DFT results

Task: estimate the r2SCAN result for iron zinc nitride (Fe₄ZnN) (C2/c).
Answer: Fe-3d N(EF) per eV per Fe atom 0.66, Zn-3d N(EF) per eV per Zn atom 0.013 and N-2p N(EF) per eV per N atom 0.29

Q: What does r2SCAN give for Nb3WMo (C2/m)?
A: The Nb-4d N(EF) per eV per Nb atom is 0.68, the W-5d N(EF) per eV per W atom is 0.48 and the Mo-4d N(EF) per eV per Mo atom is 0.45.

Task: estimate the r2SCAN result for the Mn-Pd-Pt-Au compound Mn₂Pd₂PtAu₂ (C2/m).
Answer: Mn-3d N(EF) per eV per Mn atom 0.18, Pd-4d N(EF) per eV per Pd atom 0.24, Pt-5d N(EF) per eV per Pt atom 0.30 and Au-5d N(EF) per eV per Au atom 0.094

Q: What does r2SCAN give for tantalum cobalt arsenide (TaCoAs) (P-62m)?
A: The Ta-5d N(EF) per eV per Ta atom is 0.98, the Co-3d N(EF) per eV per Co atom is 0.92, the As-4s N(EF) per eV per As atom is 0.028 and the As-4p N(EF) per eV per As atom is 0.061.

Q: What does r2SCAN give for Ca2MgZn4Al3 (P-4m2)?
A: The Ca-3d N(EF) per eV per Ca atom is 0.49, the Zn-3d N(EF) per eV per Zn atom is 0.012 and the Al-3p N(EF) per eV per Al atom is 0.61.

Q: What does r²SCAN+U give for cobalt chromium oxide (CoCrO₄) (I4₁md)?
A: The Co-3d N(EF) per eV per Co atom is 0.26, the Cr-3d N(EF) per eV per Cr atom is 0.24 and the O-2p N(EF) per eV per O atom is 0.19.

Q: What does r2SCAN give for Sc2SbSe (P-6m2)?
A: The Sc-3d N(EF) per eV per Sc atom is 0.79, the Sb-5s N(EF) per eV per Sb atom is 0.001, the Sb-5p N(EF) per eV per Sb atom is 0.082 and the Se-4p N(EF) per eV per Se atom is 0.040.

Task: estimate the r2SCAN result for the Sr-Pd-Al-Sn compound SrPd₄AlSn₂ (R-3m).
Answer: Sr-4d N(EF) per eV per Sr atom 0.43, Pd-4d N(EF) per eV per Pd atom 0.25, Al-3p N(EF) per eV per Al atom 0.27, Sn-5s N(EF) per eV per Sn atom 0.062 and Sn-5p N(EF) per eV per Sn atom 0.56

Task: estimate the r2SCAN result for CaCu2P2 (I4/mmm).
Answer: Ca-3d N(EF) per eV per Ca atom 0.24, Cu-3d N(EF) per eV per Cu atom 0.074 and P-3p N(EF) per eV per P atom 0.24

Q: What does r2SCAN give for AuBe5-type ZrNi₅?
A: The Zr-4d N(EF) per eV per Zr atom is 0.31 and the Ni-3d N(EF) per eV per Ni atom is 0.69.

Task: estimate the r2SCAN result for Y5In3 (Cmmm).
Answer: Y-4d N(EF) per eV per Y atom 0.80, In-5s N(EF) per eV per In atom 0.015 and In-5p N(EF) per eV per In atom 0.35

Q: What does r²SCAN+rVV10 give for Sr2Au2BiSb (P-6m2)?
A: The Sr-4d N(EF) per eV per Sr atom is 0.017, the Au-5d N(EF) per eV per Au atom is 0.011, the Bi-6s N(EF) per eV per Bi atom is 0.003, the Bi-6p N(EF) per eV per Bi atom is 0.056, the Sb-5s N(EF) per eV per Sb atom is 0.012 and the Sb-5p N(EF) per eV per Sb atom is 0.028.